Calculated properties

Q: What does r2SCAN give for Au4 Ga1 Mg2 Sn1 (R-3m, rhombohedral)?
A: The unscreened free-electron (Drude) plasma energy is 6.24 eV, the smallest principal Drude plasma energy ħω_p is 6.18 eV, the lowest plasmon frequency is 11.84 eV, the quasi-static Q_LSPR (−ε1/ε2) at 633 nm is 0.96, the percentage of solar radiation absorbed by an opaque slab is 21 % and the luminous transmittance T_lum for a 10 nm thin film is 14 %.

Q: What does PBEsol give for Sc4Ta3C7 (R-3m)?
A: The theoretical Eg is 0.00 eV.

Task: estimate the HSE06 result for Ir2 Ni1 Se4 (C2/m, monoclinic).
Answer: DOS within ~0.2 eV of EF 0.454 states/eV per atom

Q: What does r2SCAN give for Ge3 La1 Ru1 (I4mm, tetragonal)?
A: The volume is 19.9 Å3/atom.

Task: estimate the r²SCAN with independent particles and HSE06's gap result for F5 Rb2 Sb1 (Cmcm, orthorhombic) (gap: HSE06, wavelength: 589, thickness: 500).
Answer: variation of the optical absorption onset with polarisation 0.12 eV, α(589 nm) 0.00 per μm, photovoltaic efficiency limit for an absorber thickness of 500 nm 0.0 %, high-frequency dielectric constant ε∞ in the independent-particle approximation 2.33 and Abbe number (νd) 43.5

Q: What does r2SCAN give for Al1 Fe3 (I4/mmm, tetragonal)?
A: The d ln M/d ln V is 0.68.

Q: What does r2SCAN give for Ge1 O3 Sr1 (C2/c, monoclinic)?
A: The m*h (3° off [10−1]) is 1.9 m_e, the b-axis hole mass mh,b is 7.0 m_e and the effective mass of holes at 28° to the ab-plane normal is 19 m_e.

Q: What does r²SCAN+rVV10 give for C16H6AuCuF10N2 (P1)?
A: The shear modulus is 6.0 GPa, the E-modulus is 16.0 GPa, the Poisson ratio (ν) is 0.32, the volumetric mass density is 2.78 g/cm³, the B is 13.6 GPa and the Ranganathan–Ostoja-Starzewski anisotropy index is 5.5.

Task: estimate the r2SCAN result for Nb3WMo4 (P4/mmm).
Answer: product of resistivity and electron mean free path along the least favourable axis 7.53 ×10⁻¹⁶ Ω m²

Task: estimate the r²SCAN+rVV10 result for a Sb(01-15)/SrCu2O2(101) junction (remark: this method failed a lab check: work of separation).
Answer: ideal work of separation 0.627 J/m²

Task: estimate the r2SCAN result for Al3 Ir1 Si2 Y3 (P-62m, hexagonal).
Answer: mean net atomic charge of Y from Bader analysis 1.60 e, mean net atomic charge of Ir from Bader analysis -4.28 e, mean net atomic charge of Al from Bader analysis 1.41 e and mean net atomic charge of Si from Bader analysis -2.37 e

Task: estimate the r²SCAN+U result for the point defect V_P^{0} in sarcopside-type Ni3(PO4)2 (P2_1/c, monoclinic) (phosphorus-rich environment).
Answer: formation energy without structural relaxation 15.44 eV and total magnetic moment change ΔM 1 μ_B